Computed values

[r²SCAN+rVV10] ZrSe₂S [#11]: crystallographic density D_x = 5.13 g/cm³, E_hull (compound itself excluded from the hull) = -22 meV per atom, cohesive energy = 4.95 eV atom⁻¹